First-principles data

crystal, space group, system, theory, cutoff frequency for 50% of the phonon heat transport [cm-1], cutoff frequency for 90% of the phonon heat transport [cm-1]
Ca1 S3 Sr2, #71, at T = 300 K, r2SCAN+rVV10, 62, 144
BiRhS, P213, at 300 K, r²SCAN, 48, 67
Gd2 O9 W2, #14, at T = 600 K, r²SCAN, 47, 228
Ti4GeSi3, P21/m, at 300 K, r²SCAN, 91, 193
B1 C1 Cl2 N1 Sr3, #62, at T = 300 K, r²SCAN, 60, 176
Lu1 O1 P1 Zn1, #166, at T = 300 K, r²SCAN, 52, 121
Mg6 Ni1 O8, #225, at T = 300 K, r2SCAN+U, 120, 352
Cu2 Mg1 S4 Si1, #121, at T = 600 K, r²SCAN, 40, 124
In3 S4, #227, at T = 300 K, r²SCAN, 42, 166
AuScO2, R-3m, at 600 K, r²SCAN, 92, 282
Ho2 O11 Te4, #15, at T = 600 K, r²SCAN, 41, 172
Ca7 Cl2 H12, #174, at T = 300 K, r²SCAN, 98, 165
clinopyroxene MgGeO3, -, at T = 600 K, r²SCAN, 82, 238
F1 P1 S2, #52, at T = 300 K, r2SCAN+rVV10, 107, 350
Na2 Te1, #225, at T = 300 K, r2SCAN+rVV10, 40, 133
Rh2O3(III)-type In2O3, -, at T = 600 K, r²SCAN, 62, 159
beta-B6O, -, at T = 600 K, r²SCAN, 183, 426
MnP-type ZrTe, -, at T = 600 K, r²SCAN, 62, 124
Mg1 N2 Zr1, #166, at T = 600 K, r²SCAN, 121, 346
Mg1 O3 Zn2, #9, at T = 300 K, r²SCAN, 68, 122
Se4 Y2 Zn1, #227, at T = 300 K, r2SCAN+rVV10, 33, 92
Ag1 B2 Ba2 O6, #12, at T = 600 K, r²SCAN, 50, 262
Cu2 O4 Pd1, #2, at T = 300 K, r²SCAN, 77, 191
F1 Mo1 O4 Tb1, #14, at T = 300 K, r²SCAN, 44, 214
Ac1 I1 Tl1, #166, at T = 300 K, r2SCAN+rVV10, 27, 85
FeGa2Se4, P-42m, at 300 K, r²SCAN, 43, 91
rock-salt SrS, Fm-3m, at 600 K, r2SCAN+rVV10, 64, 141
Ag1 Mn1 Se4 Zn2, #121, at T = 300 K, r²SCAN, 24, 88
Mg2Al2Se3S2, P-3m1, at 300 K, r2SCAN+rVV10, 73, 126
Ag1 Ba1 S1 Se2 Y1, #63, at T = 300 K, r2SCAN+rVV10, 42, 112
As1 La2 O2 Sb1 Zn2, #99, at T = 300 K, r²SCAN, 51, 314
Ga1 O4 Ru1, #14, at T = 300 K, r²SCAN, 91, 220